(010)-oriented Y2Al3Si2 surface [C2/m], Y2Al3Si2-terminated, with Y2Al3Si2 beneath
functional: r2SCAN meta-GGA
Y surface-atom displacement along the outward normal, referenced to the slab center: 0.03 Å
Al surface-atom displacement along the outward normal, referenced to the slab center: -0.02 Å
Si surface-atom displacement along the outward normal, referenced to the slab center: 0.14 Å

(100)-oriented Ag3AsO4 surface [P-43n], terminated by a half-occupied layer of Ag, with 2 O beneath
functional: r2SCAN meta-GGA
Ag surface-atom displacement along the outward normal, referenced to the slab center: -0.58 Å

Ca4MgAu [F-43m], (100) surface, ending in half a plane of Ca over Ca
functional: r2SCAN meta-GGA
Ca surface-atom displacement along the outward normal, referenced to the slab center: -0.33 Å

(001)-oriented La3AgZn2 surface [P4/mmm], terminated by a half-occupied layer of Ag, with La beneath
functional: r2SCAN meta-GGA
Ag surface-atom displacement along the outward normal, referenced to the slab center: -0.07 Å